Formula  Symmetry  Method  Unit cell volume [Å³]  Number of atoms in the cell
bcc Sn  Im$\bar{3}$m, cubic  GFN1-xTB (tight binding)  39.36  2